Computed values

Crystal	Space group	Functional	Result
Ba4Zn6TlGaSn8	I-42m	SOGGA11	unit cell volume (40 atoms) 1136 Å³; volume per atom 28.41 Å³
Nb15Al3Sn2	R32	DFT-r2SCAN	unit cell volume (hexagonal axes, Z = 6) 2153 Å³; volume per atom 17.94 Å³
Ni12InSi3	P4/mmm	SevenNet-0 (machine-learned potential)	unit cell volume 180.5 Å³; number of atoms in the cell 16
Li4NiPdAs4	C2/m	PET-OMAD-S (machine-learned potential)	unit cell volume (20 atoms) 341.8 Å³
Ag8Sn	I4/mmm	DFT-r2SCAN	unit cell volume 323.1 Å³; number of formula units Z 2
Zr4GaB	P4/mcc	DFT-r2SCAN	unit cell volume (12 atoms) 221.4 Å³
Sr2Fe2Ge2N	C2/m	DFT-r2SCAN	unit cell volume (14 atoms) 274.0 Å³; volume per atom 19.57 Å³
RbLaS2	R-3m	PET-OMAD-S (machine-learned potential)	unit cell volume (hexagonal axes, Z = 3) 356.8 Å³; volume per atom 29.73 Å³
InAl3AsSb3	R3m	DFT-HSE06	unit cell volume (hexagonal axes, 24 atoms) 696.5 Å³; volume per atom 29.02 Å³
Hf2STe3	C2/m	rev-vdW-DF2	unit cell volume 706.8 Å³; number of formula units Z 4
YLaInSn	F-43m	DFT-HSE06	unit cell volume 461.4 Å³; number of formula units Z 4; volume per atom 28.84 Å³
HfAuIn	F-43m	DFT-r2SCAN	unit cell volume (Z = 4) 264.9 Å³; volume per atom 22.07 Å³
ordered PbZr0.5Hf0.5O3	Cm	vdW-DF2	unit cell volume (20 atoms) 311.6 Å³
ScNi2Zn2	C2/m	DFT-r2SCAN	unit cell volume (Z = 2) 136.5 Å³; volume per atom 13.65 Å³
SrAu2Ge2	I4/mmm	MACE-MPA-0 (machine-learned potential)	unit cell volume (10 atoms) 228.5 Å³
chalcopyrite-type zinc tin phosphide	-	PET-MAD-S 1.6 (machine-learned potential)	unit cell volume 362.9 Å³; number of atoms in the cell 16
ScPtCu	P4/nmm	DFT-r2SCAN	unit cell volume 99.48 Å³; number of formula units Z 2
La3YPo4	Pm-3m	DFT-r2SCAN	unit cell volume (Z = 1) 284.7 Å³; volume per atom 35.59 Å³
In5P2Sb3	Imm2	DFT-r2SCAN	unit cell volume 621.9 Å³; number of formula units Z 2
rutile hafnium oxide	P4_2/mnm	SevenNet-l3i5 (machine-learned potential)	unit cell volume 76.34 Å³; number of formula units Z 2
K2HgTe2	Pbam	r2SCAN+rVV10	unit cell volume (Z = 2) 382.3 Å³; volume per atom 38.23 Å³
SbCl2F	Pnma	HSE06+D3	unit cell volume (Z = 4) 387.8 Å³
Na6CdS4	P6_3mc	DFT-PBEsol	unit cell volume 496.6 Å³; number of formula units Z 2
Sr2TaSnO6	P4/mmm	MACE-MPA-0 (machine-learned potential)	unit cell volume (Z = 1) 138.8 Å³
beta-silver gallium oxide	-	DFT-r2SCAN	unit cell volume (16 atoms) 217.9 Å³; volume per atom 13.62 Å³
sphalerite (zinc sulfide)	-	r2SCAN+D3(BJ)+SOC	unit cell volume 154.2 Å³; number of formula units Z 4; volume per atom 19.27 Å³
In4GaB2As7	Imm2	MACE-MPA-0 (machine-learned potential)	unit cell volume 670.0 Å³; number of atoms in the cell 28; volume per atom 23.93 Å³
gallium vanadate (GaVO4)	P2/c	HSEsol	unit cell volume (36 atoms) 562.3 Å³
Y4Ag4SeS3Te4	Pm	r2SCAN+D3(BJ)	unit cell volume 410.7 Å³; number of formula units Z 1; volume per atom 25.67 Å³
RuOCl4	I4	optB86b-vdW	unit cell volume (Z = 2) 282.7 Å³
MnCo3B4	P2_1/m	DFT-r2SCAN	unit cell volume (16 atoms) 124.8 Å³
SnGeSi	Cm	MACE-MPA-0 (machine-learned potential)	unit cell volume (24 atoms) 619.8 Å³; volume per atom 25.83 Å³